formula & symmetry & functional & result \\
\hline
tetragonal Sc$_2$AuIn & P4/mmm & r²SCAN & unit cell volume 83.80 Å³; number of formula units Z 1 \\
monoclinic SiC$_3$N$_4$ & Pm & r²SCAN & volume of the unit cell 59.69 Å³; number of atoms in the cell 8; volume per atom 7.461 Å³ \\
orthorhombic Cs$_2$CrSe$_2$ & Ibam & PBE & unit cell volume 742.6 Å³; number of formula units Z 4 \\
cubic LiSbF$_4$ & P2$_1$3 & r2SCAN+rVV10 & unit-cell volume (Z = 4) 313.0 Å³; volume per atom 13.04 Å³ \\
rhombohedral ZnHgTe$_2$ & R3m & LDA+U & unit-cell volume (hexagonal axes) 362.1 Å³; number of atoms in the cell 12; volume per atom 30.18 Å³ \\
cubic CaPdAg$_4$ & F-43m & LDA & volume of the conventional unit cell (Z = 4) 426.2 Å³; volume per atom 17.76 Å³ \\
orthorhombic Er$_4$O$_4$S$_3$ & Amm2 & r²SCAN & unit-cell volume (22 atoms) 358.6 Å³; volume per atom 16.30 Å³ \\
ScZn2 & P63/mmc & PBEsol & cell volume V 194.0 Å³; number of atoms in the cell 12 \\